DFT results

Crystal, Symmetry, Method, Result
tetragonal BaSr₅Mg₂Ag₄, "I4/mmm, no. 139", SevenNet-l3i5 (machine-learned potential), unit cell volume 823.7 Å³; number of formula units Z 2; volume per atom 34.32 Å³
rhombohedral ZrMnZnCu₃, "R3m, no. 160", DFT (r2SCAN), "unit cell volume (hexagonal axes, 18 atoms) 254.6 Å³; volume per atom 14.15 Å³"
cubic LiAgIn₂, "Fm3̄m, no. 225", DFT (r2SCAN), unit cell volume (Z = 4) 316.2 Å³
monoclinic InGa₃N₂As₂, "Pm, no. 6", PET-MAD-S 1.6 (machine-learned potential), unit cell volume 140.0 Å³; number of formula units Z 1
Ag5Br4F, R3m, r²SCAN+rVV10, unit cell volume (hexagonal axes) 795.0 Å³; number of formula units Z 3; volume per atom 26.50 Å³
Hf4AlN2, Cmcm, DFT (PBEsol), unit cell volume 416.4 Å³; number of atoms in the cell 28; volume per atom 14.87 Å³
monoclinic FePtP₆, "C2/m, no. 12", PET-OMat-S (machine-learned potential), unit cell volume 498.0 Å³; number of atoms in the cell 32
monoclinic Be₂Si₂AsP₃, "C2, no. 5", DFT (r2SCAN), unit cell volume 275.5 Å³; number of atoms in the cell 16
orthorhombic Li₃NpO₄, "Fmmm, no. 69", DFT (r2SCAN), unit cell volume 668.7 Å³; number of atoms in the cell 64; volume per atom 10.45 Å³
monoclinic Sc₂Sn₂O₇, "C2/m, no. 12", SevenNet-0 (machine-learned potential), unit cell volume 328.4 Å³; number of atoms in the cell 22; volume per atom 14.93 Å³
orthorhombic ZrTa₂Pd₃Zn₆, "Imm2, no. 44", DFT (PBEsol), unit cell volume (Z = 2) 362.5 Å³; volume per atom 15.10 Å³
hexagonal Ti₈Ga₅N₄, "P6̄m2, no. 187", DFT (r2SCAN), unit cell volume (Z = 1) 225.2 Å³